formula, symmetry, system, theory, remark, result
HgBr2, P-3m1, holes, r2SCAN with spin–orbit coupling, -, Seebeck coefficient α for a doping density of 1e+18/cm³ at 300 K 578 μV K⁻¹; Seebeck coefficient α for a doping density of 1e+19/cm³ at 300 K 387 μV K⁻¹; Seebeck coefficient α for a doping density of 1e+20/cm³ at 300 K 239 μV K⁻¹; Seebeck coefficient α for a doping density of 1e+21/cm³ at 300 K 144 μV K⁻¹
melt-quenched amorphous In0.61Ga0.26Sn0.13O1.57, -, -, r2SCAN+rVV10, a learned potential made the glass; this method failed its lab check; its conductivities tend to be low, AF thermal conductivity at 300 K 0.780 W/m·K; thermal diffusivity at 300 K 0.311 mm²/s
strontium oxide (SrO2), "Pnma, #62", -, HSE06, -, calculated E_g^dir 4.825 eV
L12 Pt3Cr, -, at 600 kelvin, r2SCAN, -, median phonon mean free path for heat conduction 8.2 nm; median speed of heat-carrying phonons 2.0 km s⁻¹; τ_median of heat-conducting phonons 3.9 ps
Mg2Ca2Sr2AsP3, "Cm, #8", shear strain of +0.75% between the [001] and [010] directions, HSE06, -, wavenumber of the lowest-lying optical phonon at the Brillouin zone centre (negative if imaginary) 84.35 cm⁻¹
PbHgCu2SeTe3, "Cm, #8", same cell size and shape as Cu2HgGeSeTe3, HSE06, -, N(E) within ~0.2 eV of E_F 0.061 states/eV per atom
HgSe3, C2, -, r2SCAN+rVV10, -, shear modulus of elasticity 13 GPa; modulus of elasticity in tension 33 GPa
Ba2H2O2ClBr, "P3m1, #156", same cell size and shape as Sr2H2O2ClBr, SevenNet-0 (machine-learned potential), -, wavenumber of the lowest-lying optical phonon at the Brillouin zone centre (negative if imaginary) 31.94 cm⁻¹